Computed values

[r²SCAN] AlTa₂TiC₂ (space group #194): states at the Fermi level per eV per atom of its element (Ti 3d) = 0.25, states at the Fermi level per eV per atom of its element (Ta 5d) = 0.42, states at the Fermi level per eV per atom of its element (Al 3p) = 0.061, states at the Fermi level per eV per atom of its element (C 2p) = 0.094
[r²SCAN] TaTiN (space group #156): states at the Fermi level per eV per atom of its element (Ti 3d) = 0.41, states at the Fermi level per eV per atom of its element (Ta 5d) = 0.30, states at the Fermi level per eV per atom of its element (N 2p) = 0.034